{"formula": "CoCu2Ga", "sg": "F-43m, no. 216", "xc": "r2SCAN meta-GGA", "Cu 3d partial density of states at the Fermi level per eV per Cu atom": 0.10, "Co 3d partial density of states at the Fermi level per eV per Co atom": 0.65, "Ga 4s partial density of states at the Fermi level per eV per Ga atom": 0.041, "Ga 4p partial density of states at the Fermi level per eV per Ga atom": 0.26}
{"formula": "Zr3PtGa3", "sg": "C2/m", "xc": "r2SCAN meta-GGA", "Zr 4d partial density of states at the Fermi level per eV per Zr atom": 0.79, "Pt 5d partial density of states at the Fermi level per eV per Pt atom": 0.23, "Ga 4s partial density of states at the Fermi level per eV per Ga atom": 0.012, "Ga 4p partial density of states at the Fermi level per eV per Ga atom": 0.18}
{"formula": "Ag2NbS4V", "sg": "P-6m2, no. 187", "xc": "r2SCAN meta-GGA", "Ag 4d partial density of states at the Fermi level per eV per Ag atom": 0.005, "Nb 4d partial density of states at the Fermi level per eV per Nb atom": 0.25, "V 3d partial density of states at the Fermi level per eV per V atom": 0.060, "S 3p partial density of states at the Fermi level per eV per S atom": 0.016}
{"formula": "Pd12AgSn3", "sg": "P4/mmm", "xc": "r2SCAN meta-GGA", "Pd 4d partial density of states at the Fermi level per eV per Pd atom": 0.69, "Ag 4d partial density of states at the Fermi level per eV per Ag atom": 0.20, "Sn 5s partial density of states at the Fermi level per eV per Sn atom": 0.14, "Sn 5p partial density of states at the Fermi level per eV per Sn atom": 0.23}
{"formula": "CuSc5Se4", "sg": "I4/m, no. 87", "xc": "r2SCAN meta-GGA", "Cu 3d partial density of states at the Fermi level per eV per Cu atom": 0.058, "Sc 3d partial density of states at the Fermi level per eV per Sc atom": 0.45, "Se 4p partial density of states at the Fermi level per eV per Se atom": 0.038}
{"formula": "Ag3InLa3", "sg": "C2/m, no. 12", "xc": "r2SCAN meta-GGA", "La 5d partial density of states at the Fermi level per eV per La atom": 1.41, "La 4f partial density of states at the Fermi level per eV per La atom": 0.14, "Ag 4d partial density of states at the Fermi level per eV per Ag atom": 0.062, "In 5s partial density of states at the Fermi level per eV per In atom": 0.049, "In 5p partial density of states at the Fermi level per eV per In atom": 1.11}
{"formula": "PSTh", "sg": "P4/nmm, no. 129", "xc": "r2SCAN meta-GGA", "Th 6d partial density of states at the Fermi level per eV per Th atom": 0.28, "Th 5f partial density of states at the Fermi level per eV per Th atom": 0.30, "P 3p partial density of states at the Fermi level per eV per P atom": 0.25, "S 3p partial density of states at the Fermi level per eV per S atom": 0.032}
{"formula": "PdAg5", "sg": "Immm", "xc": "r2SCAN meta-GGA", "Pd 4d partial density of states at the Fermi level per eV per Pd atom": 0.24, "Ag 4d partial density of states at the Fermi level per eV per Ag atom": 0.038}
{"formula": "Ag3In8Ga", "sg": "Pm-3m", "xc": "r2SCAN meta-GGA", "Ag 4d partial density of states at the Fermi level per eV per Ag atom": 0.051, "In 5s partial density of states at the Fermi level per eV per In atom": 0.11, "In 5p partial density of states at the Fermi level per eV per In atom": 0.29, "Ga 4s partial density of states at the Fermi level per eV per Ga atom": 0.063, "Ga 4p partial density of states at the Fermi level per eV per Ga atom": 0.18}
{"formula": "BaCoGa3", "sg": "Pm-3m, no. 221", "xc": "r2SCAN meta-GGA", "Ba 5d partial density of states at the Fermi level per eV per Ba atom": 0.19, "Co 3d partial density of states at the Fermi level per eV per Co atom": 0.42, "Ga 4s partial density of states at the Fermi level per eV per Ga atom": 0.008, "Ga 4p partial density of states at the Fermi level per eV per Ga atom": 0.13}
{"formula": "LaPdZn2Si", "sg": "Imm2", "xc": "r2SCAN meta-GGA", "La 5d partial density of states at the Fermi level per eV per La atom": 0.97, "La 4f partial density of states at the Fermi level per eV per La atom": 0.077, "Pd 4d partial density of states at the Fermi level per eV per Pd atom": 0.17, "Zn 3d partial density of states at the Fermi level per eV per Zn atom": 0.012, "Si 3p partial density of states at the Fermi level per eV per Si atom": 0.29}
{"formula": "PSeU", "sg": "P4/nmm, no. 129", "xc": "r2SCAN meta-GGA", "U 6d partial density of states at the Fermi level per eV per U atom": 0.13, "U 5f partial density of states at the Fermi level per eV per U atom": 1.50, "P 3p partial density of states at the Fermi level per eV per P atom": 0.15, "Se 4p partial density of states at the Fermi level per eV per Se atom": 0.068}
{"formula": "AlMgNi", "sg": "Pnma, no. 62", "xc": "r2SCAN meta-GGA", "Ni 3d partial density of states at the Fermi level per eV per Ni atom": 0.39, "Al 3p partial density of states at the Fermi level per eV per Al atom": 0.49}
{"formula": "CoPt3", "sg": "Pm-3m, no. 221", "xc": "r2SCAN meta-GGA", "Co 3d partial density of states at the Fermi level per eV per Co atom": 0.48, "Pt 5d partial density of states at the Fermi level per eV per Pt atom": 0.80}
{"formula": "La2NiTe", "sg": "R-3m, no. 166", "xc": "r2SCAN+rVV10", "La 5d partial density of states at the Fermi level per eV per La atom": 0.48, "La 4f partial density of states at the Fermi level per eV per La atom": 0.051, "Ni 3d partial density of states at the Fermi level per eV per Ni atom": 0.072, "Te 5s partial density of states at the Fermi level per eV per Te atom": 0.009, "Te 5p partial density of states at the Fermi level per eV per Te atom": 0.068}
{"formula": "Ga2La3Mg", "sg": "P4/mmm, no. 123", "xc": "r2SCAN meta-GGA", "La 5d partial density of states at the Fermi level per eV per La atom": 0.70, "La 4f partial density of states at the Fermi level per eV per La atom": 0.11, "Ga 4s partial density of states at the Fermi level per eV per Ga atom": 0.037, "Ga 4p partial density of states at the Fermi level per eV per Ga atom": 0.39}
{"formula": "Ag2Al2Ba", "sg": "I4/mmm, no. 139", "xc": "r2SCAN meta-GGA", "Ba 5d partial density of states at the Fermi level per eV per Ba atom": 0.68, "Ag 4d partial density of states at the Fermi level per eV per Ag atom": 0.060, "Al 3p partial density of states at the Fermi level per eV per Al atom": 0.68}
{"formula": "Pd6BiSb", "sg": "P4/mmm", "xc": "r2SCAN meta-GGA", "Pd 4d partial density of states at the Fermi level per eV per Pd atom": 0.68, "Bi 6s partial density of states at the Fermi level per eV per Bi atom": 0.073, "Bi 6p partial density of states at the Fermi level per eV per Bi atom": 0.94, "Sb 5s partial density of states at the Fermi level per eV per Sb atom": 0.051, "Sb 5p partial density of states at the Fermi level per eV per Sb atom": 1.19}
{"formula": "Ga2MgPt3", "sg": "P6/mmm, no. 191", "xc": "r2SCAN meta-GGA", "Pt 5d partial density of states at the Fermi level per eV per Pt atom": 0.14, "Ga 4s partial density of states at the Fermi level per eV per Ga atom": 0.042, "Ga 4p partial density of states at the Fermi level per eV per Ga atom": 0.29}
{"formula": "CoGa8Rh2", "sg": "C2/m, no. 12", "xc": "r2SCAN meta-GGA", "Co 3d partial density of states at the Fermi level per eV per Co atom": 0.68, "Rh 4d partial density of states at the Fermi level per eV per Rh atom": 0.53, "Ga 4s partial density of states at the Fermi level per eV per Ga atom": 0.043, "Ga 4p partial density of states at the Fermi level per eV per Ga atom": 0.21}
{"formula": "Hf6AlN", "sg": "R-3", "xc": "r2SCAN meta-GGA", "Hf 5d partial density of states at the Fermi level per eV per Hf atom": 0.88, "Al 3p partial density of states at the Fermi level per eV per Al atom": 0.17, "N 2p partial density of states at the Fermi level per eV per N atom": 0.095}
{"formula": "Nb6Zn7", "sg": "R-3m, no. 166", "xc": "r2SCAN meta-GGA", "Nb 4d partial density of states at the Fermi level per eV per Nb atom": 0.59, "Zn 3d partial density of states at the Fermi level per eV per Zn atom": 0.014}
{"formula": "Pt3Si4TiY2", "sg": "P-4m2, no. 115", "xc": "r2SCAN meta-GGA", "Y 4d partial density of states at the Fermi level per eV per Y atom": 0.35, "Ti 3d partial density of states at the Fermi level per eV per Ti atom": 0.97, "Pt 5d partial density of states at the Fermi level per eV per Pt atom": 0.16, "Si 3p partial density of states at the Fermi level per eV per Si atom": 0.17}
{"formula": "BaPt2Sc2", "sg": "I4/mmm, no. 139", "xc": "r2SCAN meta-GGA", "Ba 5d partial density of states at the Fermi level per eV per Ba atom": 0.83, "Sc 3d partial density of states at the Fermi level per eV per Sc atom": 0.94, "Pt 5d partial density of states at the Fermi level per eV per Pt atom": 0.13}
{"formula": "AsB2Ru5Sc2", "sg": "P4/mbm, no. 127", "xc": "r2SCAN meta-GGA", "Sc 3d partial density of states at the Fermi level per eV per Sc atom": 0.28, "Ru 4d partial density of states at the Fermi level per eV per Ru atom": 0.81, "B 2p partial density of states at the Fermi level per eV per B atom": 0.11, "As 4s partial density of states at the Fermi level per eV per As atom": 0.011, "As 4p partial density of states at the Fermi level per eV per As atom": 0.11}
{"formula": "Co8Hf3Mn", "sg": "R3m, no. 160", "xc": "r2SCAN meta-GGA", "Hf 5d partial density of states at the Fermi level per eV per Hf atom": 0.53, "Mn 3d partial density of states at the Fermi level per eV per Mn atom": 0.30, "Co 3d partial density of states at the Fermi level per eV per Co atom": 0.90}
{"formula": "Cu4RhY", "sg": "Cmmm, no. 65", "xc": "r2SCAN meta-GGA", "Y 4d partial density of states at the Fermi level per eV per Y atom": 0.43, "Rh 4d partial density of states at the Fermi level per eV per Rh atom": 0.39, "Cu 3d partial density of states at the Fermi level per eV per Cu atom": 0.079}
{"formula": "GeNiRh3", "sg": "Cmcm, no. 63", "xc": "r2SCAN meta-GGA", "Ni 3d partial density of states at the Fermi level per eV per Ni atom": 0.61, "Rh 4d partial density of states at the Fermi level per eV per Rh atom": 0.73, "Ge 4s partial density of states at the Fermi level per eV per Ge atom": 0.026, "Ge 4p partial density of states at the Fermi level per eV per Ge atom": 0.10}
{"formula": "GeRhSr", "sg": "P213, no. 198", "xc": "r2SCAN meta-GGA", "Sr 4d partial density of states at the Fermi level per eV per Sr atom": 0.54, "Rh 4d partial density of states at the Fermi level per eV per Rh atom": 0.77, "Ge 4s partial density of states at the Fermi level per eV per Ge atom": 0.067, "Ge 4p partial density of states at the Fermi level per eV per Ge atom": 0.79}
{"formula": "Al3Rh2Ru", "sg": "P4/mmm, no. 123", "xc": "r2SCAN meta-GGA", "Ru 4d partial density of states at the Fermi level per eV per Ru atom": 0.58, "Rh 4d partial density of states at the Fermi level per eV per Rh atom": 0.28, "Al 3p partial density of states at the Fermi level per eV per Al atom": 0.10}
{"formula": "Si2TaZr3", "sg": "Fmm2, no. 42", "xc": "r2SCAN meta-GGA", "Zr 4d partial density of states at the Fermi level per eV per Zr atom": 0.52, "Ta 5d partial density of states at the Fermi level per eV per Ta atom": 0.51, "Si 3p partial density of states at the Fermi level per eV per Si atom": 0.061}
{"formula": "Cr3Ta4", "sg": "P6/mmm, no. 191", "xc": "r2SCAN meta-GGA", "Ta 5d partial density of states at the Fermi level per eV per Ta atom": 0.55, "Cr 3d partial density of states at the Fermi level per eV per Cr atom": 0.74}